DFT results

We ran r²SCAN on a-FeHfW (atomic ratio Fe:Hf:W = 70:20:10) (remark: a learned potential made the glass; some cells are partly ordered) and found that its constant-volume specific heat (harmonic approximation, 500 K) is 0.261 J g⁻¹ K⁻¹ and its constant-volume specific heat (harmonic approximation, 600 K) is 0.263 J g⁻¹ K⁻¹.

We ran GFN1-xTB (tight binding) on Sn3Si2 (#160) (uniaxial [11-20] strain of +0.8%) and found that its strain energy is 0.336 meV atom⁻¹ and its stress along the uniaxial loading direction (positive for tension) is 0.469 GPa.

When YRhPt2Si2 (#164) is calculated with r²SCAN, the resistivity–mean free path product along the worst axis is 61.9 ×10⁻¹⁶ Ω m².

We ran r²SCAN on MgAl2SeSTe2 (#1) and found that its frequency of the lowest Γ-point optical mode (negative values denote imaginary frequencies) is 65.29 cm⁻¹, its direction-averaged optical dielectric constant is 5.437 and its long-wavelength refractive index n∞ averaged over polarisation directions is 2.332.

We ran r²SCAN on a (100)-oriented AgHg2AlS4 surface (#121) (top layer 2 S, then AgHg2Al) and found that its surface energy γ is 0.39 J/m².

When LaAg3Ga (#8) is calculated with r²SCAN, the real part of the relative permittivity at 633 nm is -9.3 and the optical dielectric constant (imaginary part, 633 nm) is 16.

When BaCaTi2N4 (P4mm) is calculated with r²SCAN, the electron eff. mass (ab plane) is 0.22 m0.

We ran r²SCAN on the hydrogen-beryllium pair (H_i–Be_In) in InP and found that its binding energy for (Be_In–H_i)[0] from Be_In[-1] + H_i[+1] (energy cost of separating the pair) is 0.85 eV.